Computed values

When K2PbS2 in P21/c, #14 is calculated with r²SCAN+rVV10, the unit cell volume (Z = 4) is 624.2 Å³.

We ran r²SCAN+D4 on ordered Ga0.5Al0.5Br2 in I41/a, #88 and found that its cell volume V is 744.0 Å³, its number of atoms in the cell is 24 and its volume per atom is 31.00 Å³.